hexagonal lead zinc telluride PbZnTe2 in P63mc, no. 186, atomically thin sheet, 2-layer slab by PBE+D3(BJ) => energy of cleavage 0.34 J m-2
monoclinic ordered As2S1.5Se1.5 in Cm, no. 8, atomically thin sheet, 1-layer-thick film by PBE+D3(BJ) => energy of cleavage 0.47 J m-2
monoclinic HfSSe in P2/m, no. 10, atomically thin sheet, 1-layer-thick film by PBE+D3(BJ) => energy of cleavage 0.41 J m-2
rhombohedral ScSbSe2Te in R3m, no. 160, atomically thin sheet, 2-layer slab by PBE+D3(BJ) => energy of cleavage 0.47 J m-2
tetragonal lead zinc oxide PbZnO2 in P4mm, no. 99, atomically thin sheet, 3-layer slab by DFT (LDA) => energy of cleavage 0.70 J m-2
monoclinic ordered GaSe0.25S0.75 in Cm, no. 8, atomically thin sheet, 2-layer slab by PBE+D3(BJ) => energy of cleavage 0.30 J m-2
monoclinic ordered Zr0.5Ti0.5Se2 in P2/m, no. 10, atomically thin sheet, 1-layer-thick film by PET-MAD-S 1.6 (machine-learned potential) (remark: doubtful: it includes the strain energy of another functional's geometry) => energy of cleavage 0.04 J m-2
2H-SnS2, atomically thin sheet, 2-layer slab by PBE+D3(BJ) => energy of cleavage 0.33 J m-2
monoclinic TiSn2SSe5 in Cm, no. 8, atomically thin sheet, 1-layer-thick film by PBE+D3(BJ) => energy of cleavage 0.40 J m-2
monoclinic ordered Hf0.5Ti0.5Se2 in C2/m, no. 12, atomically thin sheet, 3-layer slab by rVV10 => energy of cleavage 0.43 J m-2
brucite MgH2O2 in P-3m1, sheet, 2 layers by SevenNet-0+D3(BJ) (machine-learned potential) => energy of cleavage 0.51 J m-2
ε-InSe, atomically thin sheet, 2-layer slab by PBE+D3(BJ) => energy of cleavage 0.31 J m-2
rhombohedral B2CSe in R3m, no. 160, atomically thin sheet, 2-layer slab by rev-vdW-DF2 => energy of cleavage 0.44 J m-2
tetragonal BiOCl in P4/nmm, no. 129, atomically thin sheet, 1-layer-thick film by PBE+D3(BJ) => energy of cleavage 0.42 J m-2
W4MoS10 in Cm, sheet, 1 layer by MACE-MPA-0+D3(BJ) (machine-learned potential) => energy of cleavage 0.54 J m-2
rhombohedral Hf3SSe5 in R3, no. 146, atomically thin sheet, 2-layer slab by optB88-vdW => energy of cleavage 0.38 J m-2